compound  space group  functional  result
monoclinic Gd1 O5 Si1 Y1  P21/c  HSE06  unit cell volume (32 atoms) 407.0 Å³
Ba3Ta2O8  I41/a  HSE06  unit cell volume (Z = 8) 1659 Å³; volume per atom 15.95 Å³
anatase-type SnO2  -  SCAN+rVV10  unit cell volume (12 atoms) 162.5 Å³; volume per atom 13.54 Å³
monoclinic Hf1 O5 W1  Pm  PET-MAD-S 1.6 (machine-learned potential)  unit cell volume (14 atoms) 179.3 Å³
L12 Ni3Pt  Pm-3m  MEAM (force field)  unit cell volume 47.83 Å³; number of atoms in the cell 4
hexagonal C6 Nb5 W1  P-6m2  optB88-vdW  unit cell volume (12 atoms) 137.6 Å³
orthorhombic K1 Mn1 O4 S1  Pnma  PBE+U  unit cell volume 478.5 Å³; number of formula units Z 4
orthorhombic Au2 Pb1 S4 Si1  I222  PET-MAD-S 1.6 (machine-learned potential)  unit cell volume (16 atoms) 387.3 Å³
orthorhombic Br2 Li5 N1  Immm  LAK  unit cell volume 278.7 Å³; number of formula units Z 2
rhombohedral Bi3 Li1 O6  R3  r2SCAN+D4  unit cell volume (hexagonal axes, Z = 3) 418.8 Å³
rhombohedral Al1 Bi7 Ga6  R3m  PET-MAD-S 1.6 (machine-learned potential)  unit cell volume (hexagonal axes) 1350 Å³; number of formula units Z 3; volume per atom 32.14 Å³
β-MoSi2  P6222  PBEsol  unit cell volume 119.2 Å³; number of formula units Z 3
monoclinic Ag1 As4 Ba3 Li3 Sr1  Cm  PET-MAD-S 1.6 (machine-learned potential)  unit cell volume (24 atoms) 637.1 Å³
orthorhombic H4 Mg2 Ni1  Fddd  r2SCAN  unit cell volume (Z = 8) 512.4 Å³; volume per atom 9.150 Å³
hexagonal Pd4 V3  P6/mmm  HISS  unit cell volume (Z = 1) 97.08 Å³
trigonal Cd1 Pb2 Se1 Te2  P3m1  PBEsol  unit cell volume (Z = 1) 176.7 Å³; volume per atom 29.45 Å³